Calculated properties

Compound	Symmetry	Functional	Remark	Result
Pt$_{2}$S$_{3}$ (platinum sesquisulfide)	R$\bar{3}$m, No. 166	rev-vdW-DF2	-	volume of the conventional unit cell (hexagonal axes) 537.6 Å³; number of atoms in the cell 30; volume per atom 17.92 Å³
Ba$_{2}$LiNaSb$_{2}$	P$\bar{6}$2m, No. 189	PBE	-	cell volume V 619.0 Å³; number of formula units Z 3
fergusonite yttrium niobate	-	r2SCAN	-	unit cell volume (Z = 4) 295.4 Å³; volume per atom 12.31 Å³
alpha-calcium silicon nitride	-	r2SCAN	-	cell volume (Z = 16) 771.8 Å³
KB$_{6}$ (potassium hexaboride)	Pm$\bar{3}$m, No. 221	PBE	-	volume of the unit cell (Z = 1) 75.32 Å³; volume per atom 10.76 Å³
Cd$_{2}$STe	P3m1, No. 156	LDA	-	unit-cell volume 113.5 Å³; number of formula units Z 1; volume per atom 28.38 Å³
In$_{2}$MnZnBr$_{6}$	P1, No. 1	r2SCAN+U+rVV10	-	unit cell volume 329.5 Å³; number of formula units Z 1
Hg$_{6}$Mg$_{2}$S$_{5}$Se$_{3}$	P3m1, No. 156	vdW-DF2	-	cell volume V 474.4 Å³; number of formula units Z 1
Rh$_{9}$Ta$_{2}$Ti	P4/mmm, No. 123	r2SCAN	-	unit cell volume 171.2 Å³; number of atoms in the cell 12; volume per atom 14.27 Å³
AgPd$_{4}$Mg$_{5}$	P4/mmm, No. 123	r2SCAN	-	cell volume 161.7 Å³; number of formula units Z 1; volume per atom 16.17 Å³
Pt$_{3}$Mg$_{4}$	R$\bar{3}$m, No. 166	r2SCAN	-	volume of the conventional unit cell (hexagonal axes, Z = 3) 365.1 Å³
AgSe	C2/m, No. 12	LDA	doubtful: it relaxed to a cell whose proportions differ from the given one's by over 8%	unit-cell volume 155.0 Å³; number of atoms in the cell 8